Simulation summary

Crystal	Space group	System	Functional	Result
RhAl3	P63/mmc	-	PET-MAD-S 1.6 (machine-learned potential)	elastic constant C44 47.40 GPa; Poisson's ratio (Hill average) 0.311; longitudinal speed of sound in a polycrystal 6.411 km/s; transverse speed of sound in a polycrystal 3.359 km/s; elastic Debye temperature 451.4 K
CoAgAu5	R3m	-	SevenNet-0 (machine-learned potential)	elastic constant C44 12.24 GPa; Poisson's ratio (Hill average) 0.442; longitudinal speed of sound in a polycrystal 2.876 km/s; transverse speed of sound in a polycrystal 0.925 km/s; elastic Debye temperature 121.4 K
CuLiSO4	#82	-	MACE-MPA-0 (machine-learned potential)	elastic constant C44 17.25 GPa; Poisson's ratio (Hill average) 0.390; longitudinal speed of sound in a polycrystal 4.419 km/s; transverse speed of sound in a polycrystal 1.879 km/s; elastic Debye temperature 270.3 K
LuKO2	#194	at a pressure of 10 GPa	PET-OMat-S (machine-learned potential)	elastic constant C44 52.85 GPa; Poisson's ratio (Hill average) 0.270; longitudinal speed of sound in a polycrystal 5.481 km/s; transverse speed of sound in a polycrystal 3.076 km/s; elastic Debye temperature 422.4 K
MgAgNiAl	F-43m	-	HSE06	elastic constant C44 56.46 GPa; Poisson's ratio (Hill average) 0.331; longitudinal speed of sound in a polycrystal 5.074 km/s; transverse speed of sound in a polycrystal 2.548 km/s; elastic Debye temperature 346.2 K
Ag2Au5Zr	#139	-	EAM (force field)	elastic constant C44 42.92 GPa; Poisson's ratio (Hill average) 0.415; longitudinal speed of sound in a polycrystal 3.211 km/s; transverse speed of sound in a polycrystal 1.222 km/s; elastic Debye temperature 157.4 K
Bi3Au2	#194	-	PET-OMat-S (machine-learned potential)	elastic constant C44 16.42 GPa; Poisson's ratio (Hill average) 0.439; longitudinal speed of sound in a polycrystal 2.639 km/s; transverse speed of sound in a polycrystal 0.870 km/s; elastic Debye temperature 97.04 K
PdLi2Br6	#162	-	LDA	elastic constant C44 0.13 GPa
W8V	#139	-	SevenNet-0 (machine-learned potential)	elastic constant C44 25.78 GPa; Poisson's ratio (Hill average) 0.447; longitudinal speed of sound in a polycrystal 4.426 km/s; transverse speed of sound in a polycrystal 1.368 km/s; elastic Debye temperature 184.3 K
Hg3S2Se	#160	in the unit cell of Cd3S2Se	r2SCAN	elastic constant C44 10.58 GPa; Poisson's ratio (Hill average) 0.405; longitudinal speed of sound in a polycrystal 3.187 km/s; transverse speed of sound in a polycrystal 1.276 km/s; elastic Debye temperature 144.3 K
CaAg2Ga3	P6/mmm	-	PET-OMAD-S (machine-learned potential)	elastic constant C44 28.08 GPa; Poisson's ratio (Hill average) 0.292; longitudinal speed of sound in a polycrystal 4.046 km/s; transverse speed of sound in a polycrystal 2.191 km/s; elastic Debye temperature 274.1 K
ordered NbSe0.25S0.75	#187	-	PET-OMAD-S (machine-learned potential)	elastic constant C44 114.9 GPa; highest zone-centre vibration of the computed cell 353.9 cm⁻¹; energy of mixing from NbS and NbSe in the P-6m2 structure 2.971 meV/atom; Poisson's ratio (Hill average) 0.307; longitudinal speed of sound in a polycrystal 6.017 km/s; transverse speed of sound in a polycrystal 3.176 km/s
Hg4ZnSe4Te	#119	-	MACE-MPA-0 (machine-learned potential)	elastic constant C44 22.12 GPa; Poisson's ratio (Hill average) 0.343; longitudinal speed of sound in a polycrystal 2.908 km/s; transverse speed of sound in a polycrystal 1.422 km/s; elastic Debye temperature 152.1 K
Sn5SSe2Te2	#160	-	PBEsol	elastic constant C44 50.22 GPa; Poisson's ratio (Hill average) 0.257; longitudinal speed of sound in a polycrystal 3.863 km/s; transverse speed of sound in a polycrystal 2.210 km/s; elastic Debye temperature 242.2 K
ZrVCN	#166	-	MACE-MPA-0 (machine-learned potential)	elastic constant C44 64.39 GPa; Poisson's ratio (Hill average) 0.337; longitudinal speed of sound in a polycrystal 7.580 km/s; transverse speed of sound in a polycrystal 3.762 km/s; elastic Debye temperature 568.1 K
CdZn6S7	R3m	-	Stillinger-Weber (force field)	elastic constant C44 23.67 GPa; Poisson's ratio (Hill average) 0.346; longitudinal speed of sound in a polycrystal 5.154 km/s; transverse speed of sound in a polycrystal 2.498 km/s; elastic Debye temperature 305.7 K